First-principles data

We ran r²SCAN on Cu2Zr3Ti (space group P4mm) and found that its volume of the unit cell is 109.5 Å³, its number of formula units Z is 1 and its volume per atom is 18.25 Å³. We ran PET-OMAD-S (machine-learned potential) on InPtLu (space group P-62m) and found that its cell volume V is 182.9 Å³, its number of formula units Z is 3 and its volume per atom is 20.32 Å³. We ran GGA-PBE on ZnBa2N2 (space group I4/mmm) and found that its unit cell volume is 228.5 Å³ and its number of formula units Z is 2. When SrHg3Ga (space group I4mm) is calculated with MACE-MPA-0 (machine-learned potential), the conventional cell volume is 270.3 Å³ and the number of atoms in the cell is 10. We ran r2SCAN+U on MoVCoO7 (space group P-1) and found that its unit cell volume (Z = 2) is 262.2 Å³. We ran r²SCAN on Cu2ZrSc3 (space group P4/mmm) and found that its cell volume V is 115.4 Å³ and its number of formula units Z is 1. When Cs2PtCl6 (space group Fm-3m) is calculated with SevenNet-l3i5 (machine-learned potential), the unit cell volume is 1174 Å³, the number of formula units Z is 4 and the volume per atom is 32.62 Å³. When InNaRb2F6 (space group Fm-3m) is calculated with r2SCAN+rVV10, the volume of the unit cell is 634.4 Å³ and the number of atoms in the cell is 40. We ran r²SCAN on BiCaSr (space group I4/mmm) and found that its cell volume V is 436.1 Å³ and its number of formula units Z is 4. We ran PET-OMAD-S (machine-learned potential) on Ag3Ta (space group Fm-3m) and found that its unit cell volume is 266.1 Å³ and its number of atoms in the cell is 16. When Bi2Se2Te (space group I-4m2) is calculated with GGA-PBEsol, the conventional cell volume is 354.2 Å³ and the number of atoms in the cell is 10. We ran GFN1-xTB (tight binding) on indium(III) phosphide (space group P-6m2) and found that its unit cell volume is 41.43 Å³ and its number of atoms in the cell is 2. When MoPt2-type Ni2Cr (space group Immm) is calculated with GGA-PBEsol, the volume of the conventional unit cell is 63.18 Å³, the number of formula units Z is 2 and the volume per atom is 10.53 Å³. When Nb3HfSi2C6 (space group P3m1) is calculated with MACE-MPA-0 (machine-learned potential), the unit cell volume is 161.7 Å³, the number of formula units Z is 1 and the volume per atom is 13.48 Å³. When wurtzite CdS (space group P63mc) is calculated with PET-OMat-S (machine-learned potential), the unit cell volume is 104.7 Å³ and the number of formula units Z is 2. When Cu2PtHf3 (space group P4/mmm) is calculated with GGA-PBEsol, the unit cell volume is 101.0 Å³ and the number of atoms in the cell is 6.